First-principles data

When SnSrHf₂O₆ in Amm2, orthorhombic is calculated with SevenNet-0+D3(BJ) (machine-learned potential), the unit cell volume is 282.8 Å³ and the number of atoms in the cell is 20.

We ran r2SCAN+D3(BJ) on Al₂S₂Se in C2/m, monoclinic and found that its unit cell volume (20 atoms) is 421.5 Å³ and its volume per atom is 21.07 Å³.

When VFeRhGa in F-43m, cubic is calculated with r2SCAN, the unit cell volume (Z = 4) is 207.5 Å³.

When Zr₂Ti₂Au in Cmmm, orthorhombic is calculated with PET-OMat-S (machine-learned potential), the unit cell volume is 392.8 Å³ and the number of formula units Z is 4.

We ran r2SCAN on KClF₂ in P4/mmm, tetragonal and found that its unit cell volume is 78.72 Å³ and its number of atoms in the cell is 4.

When MgTi₇O₁₂ in C2/c, monoclinic is calculated with r2SCAN, the unit cell volume is 848.0 Å³ and the number of atoms in the cell is 80.

We ran r2SCAN on ordered Ge₀.₅Si₀.₅O₂ in Cmmm, orthorhombic and found that its unit cell volume (12 atoms) is 103.1 Å³.

When Sr2AuAl in R3m is calculated with LDA, the unit cell volume (hexagonal axes, 12 atoms) is 394.8 Å³.

We ran rev-vdW-DF2 on Pb₆SSe₂Te₃ in P3m1, trigonal and found that its unit cell volume is 503.6 Å³, its number of atoms in the cell is 12 and its volume per atom is 41.97 Å³.

We ran PBE+U on SrNiCO4 in Ccc2 and found that its unit cell volume (56 atoms) is 843.4 Å³ and its volume per atom is 15.06 Å³.

We ran r2SCAN on Ag4CdFe2SnO8 in C2/m and found that its unit cell volume (32 atoms) is 435.5 Å³.

When RbLa2CuSe4 in Cmcm is calculated with HSE06, the unit cell volume is 951.7 Å³ and the number of atoms in the cell is 32.

When TiMn2Ga in Fm-3m is calculated with SevenNet-0 (machine-learned potential), the unit cell volume is 211.3 Å³, the number of atoms in the cell is 16 and the volume per atom is 13.21 Å³.

We ran r2SCAN on MgCuAl2 in Cmcm and found that its unit cell volume (16 atoms) is 259.4 Å³ and its volume per atom is 16.21 Å³.

When LaLuO₃ in P3m1, trigonal is calculated with LDA, the unit cell volume is 69.39 Å³ and the number of formula units Z is 1.

When ordered TiSe₁.₅Te₀.₅ in P-6m2, hexagonal is calculated with rev-vdW-DF2, the unit cell volume (12 atoms) is 276.5 Å³ and the volume per atom is 23.04 Å³.

When K₂ThO₃ in C2/c, monoclinic is calculated with r2SCAN, the unit cell volume (Z = 8) is 892.3 Å³.

When B2 ScIr in Pm-3m is calculated with r2SCAN, the unit cell volume is 33.13 Å³ and the number of formula units Z is 1.

When NbSSe in P3m1 is calculated with rVV10, the unit cell volume is 259.1 Å³, the number of atoms in the cell is 12 and the volume per atom is 21.59 Å³.

When AgScTe₂ in P-4m2, tetragonal is calculated with PET-OMat-S (machine-learned potential), the unit cell volume (Z = 1) is 138.1 Å³ and the volume per atom is 34.52 Å³.

When Ga₅Se₆ in P-3, trigonal is calculated with HSE06, the unit cell volume (22 atoms) is 587.8 Å³.

When TiIrGe in P6₃/mmc, hexagonal is calculated with PET-OMAD-S (machine-learned potential), the unit cell volume (6 atoms) is 87.30 Å³.

We ran r2SCAN+rVV10 on Cs₂Ru₃Ir₃P₅ in I-4m2, tetragonal and found that its unit cell volume (Z = 2) is 527.0 Å³.

When Cs₂MgI₄ in I4/mmm, tetragonal is calculated with HSE06, the unit cell volume is 657.9 Å³ and the number of formula units Z is 2.

We ran MS2 on K₃CdB₅O₁₀ in P2₁/c, monoclinic and found that its unit cell volume is 1075 Å³ and its number of formula units Z is 4.

When Hf₂ZrS₄Se₂ in Cm, monoclinic is calculated with PET-OMat-S+D3(BJ) (machine-learned potential), the unit cell volume is 407.1 Å³ and the number of formula units Z is 2.

We ran PBEsol on Ta₅Fe in P4/mmm, tetragonal and found that its unit cell volume (6 atoms) is 98.33 Å³ and its volume per atom is 16.39 Å³.

We ran PBEsol+SOC on TiCu2Ir in Fm-3m and found that its unit cell volume is 208.9 Å³ and its number of formula units Z is 4.

We ran r2SCAN+rVV10 on Zr₆NiBi₂ in P-62m, hexagonal and found that its unit cell volume is 197.4 Å³ and its number of formula units Z is 1.

When Li2TaNbO6 in Amm2 is calculated with SevenNet-0 (machine-learned potential), the unit cell volume (20 atoms) is 293.4 Å³ and the volume per atom is 14.67 Å³.

When Ag2Cd in Immm is calculated with optB88-vdW, the unit cell volume (Z = 2) is 112.9 Å³.

We ran r2SCAN on HfZr₂VN₂ in Amm2, orthorhombic and found that its unit cell volume is 173.7 Å³ and its number of atoms in the cell is 12.